Simulation summary

AFQMC on the volume (with the RPA's size correction) run on Mg3O4Zn (#221) finished: volume by AFQMC = 9.47 Å³ per atom, correction by AFQMC to the volume = 0.6 %, bulk modulus by AFQMC = 148 GPa